Simulation summary

α-manganese sulfide (Fm-3m, No. 225); SevenNet-0 (machine-learned potential) (remark: not the ground state); unit cell volume (8 atoms): 134.7 Å³
Sn₂Ni₄Sr₄SiGe₅ (Cm, No. 8); PBEsol; unit cell volume: 645.8 Å³; number of formula units Z: 2; volume per atom: 20.18 Å³
PtCoO2 (R-3m); r2SCAN; unit cell volume (hexagonal axes, 12 atoms): 123.3 Å³
RuWO₄ (Cmmm, No. 65); PBEsol; unit cell volume: 128.9 Å³; number of atoms in the cell: 12; volume per atom: 10.74 Å³
Au2Pb (Fm-3m); BLYP; unit cell volume (Z = 4): 343.6 Å³
CaAg2Ga (R-3m); r2SCAN; unit cell volume (hexagonal axes, Z = 3): 261.6 Å³
CoMn3O8 (P63mc); r2SCAN+U; unit cell volume: 236.4 Å³; number of formula units Z: 2
cubic calcium metasilicate perovskite; vdW-DF3-opt1; unit cell volume: 45.85 Å³; number of formula units Z: 1
BaY2NiO5 (Immm); r2SCAN+U; unit cell volume: 246.6 Å³; number of formula units Z: 2
Ir₉Ta₂Sc (P4/mmm, No. 123); r2SCAN; unit cell volume (12 atoms): 178.7 Å³; volume per atom: 14.89 Å³
barium nitride hydride (Ba₂NH) (P-3m1, No. 164); MACE-MPA-0 (machine-learned potential); unit cell volume: 97.59 Å³; number of formula units Z: 1; volume per atom: 24.40 Å³
Sn₈PtNi₇ (P-3m1, No. 164); r2SCAN; unit cell volume (16 atoms): 279.3 Å³; volume per atom: 17.45 Å³